DFT results

compound & space group & functional & result \\
\hline
wurtzite CdSe & P63mc & r2SCAN+rVV10 & (s11 + s12) at T = 0 K 12.2 1/TPa; elastic compliance S13 at 0 K -5.85 1/TPa; elastic compliance S33 at 0 K 17.7 1/TPa \\
indium titanate & Pnma & r2SCAN & elastic compliance S11 at 0 K 5.42 1/TPa; elastic compliance S22 at 0 K 4.44 1/TPa; elastic compliance S33 at 0 K 5.21 1/TPa; elastic compliance S12 at 0 K -1.67 1/TPa; elastic compliance S13 at 0 K -1.27 1/TPa; elastic compliance S23 at 0 K -1.75 1/TPa \\
Ta4AlC3 & P63/mmc & r2SCAN & (s11 + s12) at T = 0 K 1.99 1/TPa; elastic compliance S13 at 0 K -0.75 1/TPa; elastic compliance S33 at 0 K 3.13 1/TPa \\